formula, symmetry, system, theory, result
CrBi2K3Se6, C2/m, -, r²SCAN+rVV10, nearest neighbours (Cr–Se) 2.62 Å; nearest neighbours (Bi–Se) 2.94 Å; nearest neighbours (K–Se) 3.19 Å
B-Nb2O5, C2/c, Sn on Nb's site, HSE, emission width at 300 K (electron capture at charge 0) 0.75 eV
Pd5In3/BP(001) Schottky junction, -, -, r²SCAN, interface energy 1.07 J/m²
MnSr5S6, C2/m, -, r²SCAN+rVV10, largest spin moment within a sphere 4.56 μB